Calculated properties

With PBEsol, we obtain for Au3Ag (Cmmm) a unit cell volume of 135.1 Å³ and a number of formula units Z of 2.